DFT (r2SCAN) gives Sc10Sn3Bi3 [P-62m] a N_3d(EF) of Sc in states/(eV·Sc atom) of 0.85, a N_5s(EF) of Sn in states/(eV·Sn atom) of 0.004, a N_5p(EF) of Sn in states/(eV·Sn atom) of 0.051, a N_6s(EF) of Bi in states/(eV·Bi atom) of 0.004 and a N_6p(EF) of Bi in states/(eV·Bi atom) of 0.039.
DFT (r2SCAN) predicts that LaCoSn3 [Cmmm] has a N_5d(EF) of La in states/(eV·La atom) of 0.55, a N_4f(EF) of La in states/(eV·La atom) of 0.069, a N_3d(EF) of Co in states/(eV·Co atom) of 1.13, a N_5s(EF) of Sn in states/(eV·Sn atom) of 0.026 and a N_5p(EF) of Sn in states/(eV·Sn atom) of 0.19.
DFT (r2SCAN) predicts that Ta3Nb2Fe2 [I4/mmm] has a N_5d(EF) of Ta in states/(eV·Ta atom) of 0.59, a N_4d(EF) of Nb in states/(eV·Nb atom) of 0.61 and a N_3d(EF) of Fe in states/(eV·Fe atom) of 0.50.
DFT (r2SCAN) gives CaRhAs [P2_13] a N_3d(EF) of Ca in states/(eV·Ca atom) of 0.14, a N_4d(EF) of Rh in states/(eV·Rh atom) of 0.26, a N_4s(EF) of As in states/(eV·As atom) of 0.012 and a N_4p(EF) of As in states/(eV·As atom) of 0.21.
r²SCAN+rVV10 gives BaSiAs3 [P1] a N_5d(EF) of Ba in states/(eV·Ba atom) of 0.096, a N_3p(EF) of Si in states/(eV·Si atom) of 0.040, a N_4s(EF) of As in states/(eV·As atom) of 0.013 and a N_4p(EF) of As in states/(eV·As atom) of 0.23.
DFT (r2SCAN) predicts that Ti5Mn7 [P-3m1] has a N_3d(EF) of Ti in states/(eV·Ti atom) of 0.54 and a N_3d(EF) of Mn in states/(eV·Mn atom) of 0.57.
DFT (r2SCAN) predicts that Zr3C2As [P6_3/mmc] has a N_4d(EF) of Zr in states/(eV·Zr atom) of 0.46, a N_2p(EF) of C in states/(eV·C atom) of 0.10, a N_4s(EF) of As in states/(eV·As atom) of 0.011 and a N_4p(EF) of As in states/(eV·As atom) of 0.31.
DFT (r2SCAN) gives Sc2MgMo [Pmmm] a N_3d(EF) of Sc in states/(eV·Sc atom) of 0.89 and a N_4d(EF) of Mo in states/(eV·Mo atom) of 1.27.
DFT (r2SCAN) gives Ti3Co4In [R-3m] a N_3d(EF) of Ti in states/(eV·Ti atom) of 0.41, a N_3d(EF) of Co in states/(eV·Co atom) of 0.13, a N_5s(EF) of In in states/(eV·In atom) of 0.015 and a N_5p(EF) of In in states/(eV·In atom) of 0.20.
DFT (r2SCAN) gives YNi4Ga8 [I4/mmm] a N_4d(EF) of Y in states/(eV·Y atom) of 0.52, a N_3d(EF) of Ni in states/(eV·Ni atom) of 0.47, a N_4s(EF) of Ga in states/(eV·Ga atom) of 0.044 and a N_4p(EF) of Ga in states/(eV·Ga atom) of 0.16.
DFT (r2SCAN) gives Sr8RuIr3O16 [I-4] a N_4d(EF) of Sr in states/(eV·Sr atom) of 0.005, a N_4d(EF) of Ru in states/(eV·Ru atom) of 0.060, a N_5d(EF) of Ir in states/(eV·Ir atom) of 0.23 and a N_2p(EF) of O in states/(eV·O atom) of 0.023.
DFT (r2SCAN) gives Ba2CaAlSn2 [Ibam] a N_5d(EF) of Ba in states/(eV·Ba atom) of 0.80, a N_3d(EF) of Ca in states/(eV·Ca atom) of 0.36, a N_3p(EF) of Al in states/(eV·Al atom) of 0.22, a N_5s(EF) of Sn in states/(eV·Sn atom) of 0.013 and a N_5p(EF) of Sn in states/(eV·Sn atom) of 0.16.
DFT (r2SCAN) gives YNiB4 [Cmmm] a N_4d(EF) of Y in states/(eV·Y atom) of 0.32, a N_3d(EF) of Ni in states/(eV·Ni atom) of 0.81 and a N_2p(EF) of B in states/(eV·B atom) of 0.19.
DFT (r2SCAN) gives LaFe4Al8 [I4/mmm] a N_5d(EF) of La in states/(eV·La atom) of 0.38, a N_4f(EF) of La in states/(eV·La atom) of 0.087, a N_3d(EF) of Fe in states/(eV·Fe atom) of 0.87 and a N_3p(EF) of Al in states/(eV·Al atom) of 0.22.
r²SCAN+rVV10 predicts that CaLa5Sb6 [C2/m] has a N_3d(EF) of Ca in states/(eV·Ca atom) of 0.16, a N_5d(EF) of La in states/(eV·La atom) of 0.16, a N_4f(EF) of La in states/(eV·La atom) of 0.085, a N_5s(EF) of Sb in states/(eV·Sb atom) of 0.002 and a N_5p(EF) of Sb in states/(eV·Sb atom) of 0.58.
DFT (r2SCAN) predicts that Cr6Ni16Si7 G phase has a N_3d(EF) of Cr in states/(eV·Cr atom) of 0.65, a N_3d(EF) of Ni in states/(eV·Ni atom) of 0.53 and a N_3p(EF) of Si in states/(eV·Si atom) of 0.30.
DFT (r2SCAN) gives La2Pt2Cu [C2/m] a N_5d(EF) of La in states/(eV·La atom) of 0.71, a N_4f(EF) of La in states/(eV·La atom) of 0.069, a N_5d(EF) of Pt in states/(eV·Pt atom) of 0.17 and a N_3d(EF) of Cu in states/(eV·Cu atom) of 0.093.
r²SCAN+U+rVV10 predicts that CsV3Br12 [R3c] has a N_3d(EF) of V in states/(eV·V atom) of 2.31 and a N_4p(EF) of Br in states/(eV·Br atom) of 0.34.
DFT (r2SCAN) predicts that SrMg5Au2 [Immm] has a N_4d(EF) of Sr in states/(eV·Sr atom) of 0.91 and a N_5d(EF) of Au in states/(eV·Au atom) of 0.044.
DFT (r2SCAN) predicts that La6N3SeS2 [C2/m] has a N_5d(EF) of La in states/(eV·La atom) of 0.64, a N_4f(EF) of La in states/(eV·La atom) of 0.097, a N_2p(EF) of N in states/(eV·N atom) of 0.055, a N_4p(EF) of Se in states/(eV·Se atom) of 0.068 and a N_3p(EF) of S in states/(eV·S atom) of 0.064.
DFT (r2SCAN) gives Sr2MgOsO6 [I4/m] a N_4d(EF) of Sr in states/(eV·Sr atom) of 0.060, a N_5d(EF) of Os in states/(eV·Os atom) of 1.53 and a N_2p(EF) of O in states/(eV·O atom) of 0.28.
DFT (r2SCAN) predicts that TaNi2P [Pnma] has a N_5d(EF) of Ta in states/(eV·Ta atom) of 0.29, a N_3d(EF) of Ni in states/(eV·Ni atom) of 0.17 and a N_3p(EF) of P in states/(eV·P atom) of 0.062.
DFT (r2SCAN) predicts that PdAu2Ga6 [Immm] has a N_4d(EF) of Pd in states/(eV·Pd atom) of 0.16, a N_5d(EF) of Au in states/(eV·Au atom) of 0.080, a N_4s(EF) of Ga in states/(eV·Ga atom) of 0.14 and a N_4p(EF) of Ga in states/(eV·Ga atom) of 0.31.
DFT (r2SCAN) gives ScTa4Ru5 [P4/mmm] a N_3d(EF) of Sc in states/(eV·Sc atom) of 0.17, a N_5d(EF) of Ta in states/(eV·Ta atom) of 0.87 and a N_4d(EF) of Ru in states/(eV·Ru atom) of 0.62.
DFT (r2SCAN) predicts that HfMnAl2 [Cmcm] has a N_5d(EF) of Hf in states/(eV·Hf atom) of 0.36, a N_3d(EF) of Mn in states/(eV·Mn atom) of 0.39 and a N_3p(EF) of Al in states/(eV·Al atom) of 0.089.
DFT (r2SCAN) gives Ta4Ru5Sn [P4/mmm] a N_5d(EF) of Ta in states/(eV·Ta atom) of 0.99, a N_4d(EF) of Ru in states/(eV·Ru atom) of 0.65, a N_5s(EF) of Sn in states/(eV·Sn atom) of 0.086 and a N_5p(EF) of Sn in states/(eV·Sn atom) of 0.16.
DFT (r2SCAN) predicts that BaAg4Zn4 [I4/m] has a N_5d(EF) of Ba in states/(eV·Ba atom) of 0.83, a N_4d(EF) of Ag in states/(eV·Ag atom) of 0.039 and a N_3d(EF) of Zn in states/(eV·Zn atom) of 0.005.
DFT (r2SCAN) gives CrCo5Al4 [P4/mmm] a N_3d(EF) of Cr in states/(eV·Cr atom) of 1.14, a N_3d(EF) of Co in states/(eV·Co atom) of 0.36 and a N_3p(EF) of Al in states/(eV·Al atom) of 0.12.
DFT (r2SCAN) predicts that Ag2ZnIn2 [C2/c] has a N_4d(EF) of Ag in states/(eV·Ag atom) of 0.052, a N_3d(EF) of Zn in states/(eV·Zn atom) of 0.006, a N_5s(EF) of In in states/(eV·In atom) of 0.15 and a N_5p(EF) of In in states/(eV·In atom) of 0.35.
DFT (r2SCAN) predicts that LaRhGe [P2_1/c] has a N_5d(EF) of La in states/(eV·La atom) of 0.33, a N_4f(EF) of La in states/(eV·La atom) of 0.044, a N_4d(EF) of Rh in states/(eV·Rh atom) of 0.18, a N_4s(EF) of Ge in states/(eV·Ge atom) of 0.018 and a N_4p(EF) of Ge in states/(eV·Ge atom) of 0.16.
DFT (r2SCAN) predicts that BaMg11 [I4_1/amd] has a N_5d(EF) of Ba in states/(eV·Ba atom) of 0.84.
DFT (r2SCAN) predicts that CaYRu2In4 [Amm2] has a N_3d(EF) of Ca in states/(eV·Ca atom) of 0.15, a N_4d(EF) of Y in states/(eV·Y atom) of 0.38, a N_4d(EF) of Ru in states/(eV·Ru atom) of 0.67, a N_5s(EF) of In in states/(eV·In atom) of 0.040 and a N_5p(EF) of In in states/(eV·In atom) of 0.28.